First-principles data

We ran HSE06+D3 on Ti4OsCu in Cmmm and found that its mean atomic volume is 14.3 Å³ per atom.
We ran r²SCAN+rVV10 on Rb3La3NpS8 in No. 166 and found that its modulus of the Np atomic spin moment with SO coupling is 2.79 μ_B.
We ran DFT (r2SCAN) on the 119Sn Mössbauer resonance in HfRuSn in No. 189 and found that its Sn Mössbauer shift δ (w.r.t. CaSnO3 or SnO2) is 1.48 mm/s, its nuclear quadrupole splitting of Sn is -1.37 mm/s, its electric field gradient V_zz at Sn is 16.5 ×10²¹ V/m² and its EFG asymmetry parameter η at the Sn site is 0.08.
When a S substitutional on F in Sn(PF6)F in No. 1 (on the 1a site, fractional coordinates 0.03, 0.95, 0.43) is calculated with r²SCAN+rVV10 with HSE06 band edges (remark: further charges may be stable), the triple donor level (3+/2+) above E_v is 1.08 eV, the triple donor level (3+/2+) below E_c is 5.16 eV, the double donor level (2+/1+) above E_v is 1.47 eV, the double donor level (2+/1+) below E_c is 4.77 eV, the donor level (1+/0) above E_v is 1.84 eV and the donor level (1+/0) below E_c is 4.40 eV.
When BeAl4S7 in C2 is calculated with DFT (r2SCAN), the mass per unit volume is 2.33 g/cc, the energy relative to competing phases is 5 meV/atom and the cohesive energy (E_coh) is 4.48 eV per atom.
When the HgP2 (100) surface in No. 96 (7.9-Å-thick slab) is calculated with DFT (PBEsol) (remark: doubtful: the gap is so narrow that the bands may be crossed or inverted), the calculated minimum direct band gap is 0.078 eV.
We ran DFT (r2SCAN) on La2Pt6AlSi in Pmmn and found that its imaginary part of the interband dielectric function at 3 eV is 11 and its imaginary part of the interband dielectric function at 5 eV is 7.4.
We ran r²SCAN+U and HSE06 on LaV(PO4)2 in No. 5 and found that its static ε_r is 12.0.
When the Pb2UO2(PO4)2 (011) surface in No. 2 is calculated with DFT (r2SCAN), the surface formation energy is 0.40 J/m².
We ran DFT (r2SCAN) on Zn2BeO3 in No. 9 and found that its mean atomic volume is 9.8 Å³ per atom.
We ran r²SCAN+rVV10 on Cs2LiRuCl6 in No. 164 and found that its ΔH_f is -1.78 eV per atom.
We ran hybrid DFT (HSE06) on Pb2InNpO8 in No. 65 and found that its calculated E_g is 0.56 eV.
We ran r²SCAN+D3(BJ) on C4H4Br2HgN2 in No. 15 and found that its bulk modulus B is 16 GPa.
We ran DFT (r2SCAN) on Nb5S2 in C2/c and found that its second-order elastic constant C46 is 7.3 GPa.
When Fe2Co3Sn in No. 164 is calculated with optB88-vdW (remark: doubtful: it includes the strain energy of another functional's geometry), the ΔH_f is 0.03 eV per atom.
When CeB2O4Br in No. 2 is calculated with r²SCAN+U, the electric field gradient V_zz at Br is -9.20 ×10²¹ V/m², the EFG asymmetry parameter η at the Br site is 0.80, the Br quadrupolar coupling magnitude is 68.7 MHz and the highest Br NQR frequency is 37.8 MHz.
We ran r²SCAN+rVV10 on cubic cesium lead tribromide and found that its CBM effective mass is 0.27 m₀.
When Zr5Al2Sb in No. 140 is calculated with DFT (r2SCAN), the d_NN(Al–Al) is 2.73 Å, the first-neighbor distance r(Zr–Al) is 2.87 Å and the first-neighbor distance r(Zr–Sb) is 3.02 Å.
We ran r²SCAN+rVV10 on melt-quenched amorphous As19P15Sb10Te56 (remark: a learned potential made the glass) and found that its mass density ρ_m is 5.321 g/cc, its elastic modulus (E) is 19.551 GPa, its average coordination number is 2.553, its average bond length d_avg is 2.668 Å and its energy of formation from the elements is 0.104 eV per atom.
When ZrRuCoMg in F-43m is calculated with AM05 (remark: doubtful: it includes the strain energy of another functional's geometry), the ΔH_f is -0.18 eV per atom.
We ran DFT (r2SCAN) on YBi2O4I in No. 123 (T = 600 K) and found that its intragranular κ_lat along the a axis (grain size 100 nm) is 3.4 W/(m·K), its lattice contribution to the thermal conductivity along b within one grain of size 100 nm is 3.4 W/(m·K) and its lattice contribution to the thermal conductivity along c within one grain of size 100 nm is 0.59 W/(m·K).
We ran DFT (r2SCAN) on AgAu in No. 141 and found that its d_NN(Ag–Ag) is 2.91 Å and its d_NN(Au–Au) is 2.91 Å.
When Ta2VSn in Ama2 is calculated with DFT (r2SCAN), the mean atomic volume is 17.6 Å³ per atom.
When Cs2MoOBr5 in I4mm (+1.5% biaxial strain in the (001) plane) is calculated with DFT (PBEsol), the net magnetization is 0.11 μ_B/atom.